NaAuTe (P63/mmc) by GGA-PBE → cell volume (Z = 2) 166.2 Å³, volume per atom 27.71 Å³
tetragonal Sc4Sb2O (#139) by r²SCAN+rVV10 → cell volume V (Z = 2) 277.1 Å³